First-principles data

SnNb2O6 [C2/c] was studied in PET-MAD-S 1.6 (machine-learned potential), where its volume of the conventional unit cell (36 atoms) equals 469.2 Å³ and its volume per atom equals 13.03 Å³.
Within PBEsol, FeZn2Al4Ga2 [No. 38] is found to have a volume of the conventional unit cell (18 atoms) of 267.2 Å³.
Within PET-OMAD-S (machine-learned potential), SnBi2Te4 [No. 22] is found to have a volume of the conventional unit cell of 949.8 Å³ and a number of atoms in the cell of 28.
Within MACE-MPA-0 (machine-learned potential), Pb3GeSi10 [No. 160] is found to have a volume of the conventional unit cell (hexagonal axes, 42 atoms) of 1031 Å³.
Rb2Gd4Pd2O9 [C2/m] was studied in r2SCAN, where its volume of the conventional unit cell (Z = 2) equals 527.7 Å³.
Within PBEsol, ScAl5B2N8 [No. 156] is found to have a volume of the conventional unit cell of 156.7 Å³, a number of formula units Z of 1 and a volume per atom of 9.792 Å³.
Pt6SiGe3 [No. 12] was studied in LDA, where its volume of the conventional unit cell equals 310.7 Å³ and its number of atoms in the cell equals 20.
Cd2Zn2SeS3 [No. 5] was studied in PET-OMAD-S (machine-learned potential), where its volume of the conventional unit cell (16 atoms) equals 360.9 Å³.
Within r²SCAN+U+rVV10, C2H10MoN2O10S2 [No. 15] is found to have a volume of the conventional unit cell (Z = 4) of 970.9 Å³.
osbornite (TiN) was studied in PBE, where its volume of the conventional unit cell (8 atoms) equals 76.89 Å³.
Within WC, RbKCl2 [No. 166] is found to have a volume of the conventional unit cell (hexagonal axes, 12 atoms) of 390.8 Å³.
Mo2SeTe3 [No. 156] was studied in LDA, where its volume of the conventional unit cell (6 atoms) equals 140.5 Å³.
Within PET-MAD-S 1.6 (machine-learned potential), HgTe [P63mc] is found to have a volume of the conventional unit cell (8 atoms) of 284.7 Å³.
SiO2 [No. 12] was studied in r²SCAN+U+rVV10, where its volume of the conventional unit cell (24 atoms) equals 330.0 Å³.
SnGeO4 [I41md] was studied in r2SCAN, where its volume of the conventional unit cell (24 atoms) equals 257.1 Å³.
Within PBEsol, Ta3TiRh2 [No. 99] is found to have a volume of the conventional unit cell (6 atoms) of 96.23 Å³.
Ca4PdN3 [No. 38] was studied in r²SCAN+rVV10, where its volume of the conventional unit cell equals 310.9 Å³, its number of atoms in the cell equals 16 and its volume per atom equals 19.43 Å³.
Within vdW-DF3-opt2, A15 V3Sn [Pm-3n] is found to have a volume of the conventional unit cell of 119.3 Å³ and a number of atoms in the cell of 8.
Within r2SCAN, RbAcF4 [No. 123] is found to have a volume of the conventional unit cell of 117.4 Å³ and a number of atoms in the cell of 6.
RbNbMoO6 [No. 46] was studied in r2SCAN, where its volume of the conventional unit cell (36 atoms) equals 564.1 Å³.
Hf4SbN4Te [No. 10] was studied in r2SCAN, where its volume of the conventional unit cell equals 163.6 Å³, its number of formula units Z equals 1 and its volume per atom equals 16.36 Å³.
Within r2SCAN, MgPt15Si8 [No. 119] is found to have a volume of the conventional unit cell (48 atoms) of 748.8 Å³ and a volume per atom of 15.60 Å³.
Within HSE06, VPd2Au [No. 63] (remark: not the ground state; doubtful) is found to have a volume of the conventional unit cell of 250.6 Å³ and a number of formula units Z of 4.
Within r2SCAN, LiCaTiTaO6 [No. 2] is found to have a volume of the conventional unit cell (20 atoms) of 219.8 Å³ and a volume per atom of 10.99 Å³.